Crystal & Space group & Functional & Bulk modulus by AFQMC [GPa] & Volume by AFQMC [Å³ per atom] & Correction by AFQMC to the volume [%] \\
\hline
monoclinic AgPtO$_2$ & P2/m, monoclinic & AFQMC on the volume (with the RPA's size correction) & 141.2 & 13.52 & -0.4 \\